formula  space group  theory  calculated lowest direct bandgap [eV]
CrTi2F9  C2, no. 5  r2SCAN+U  1.47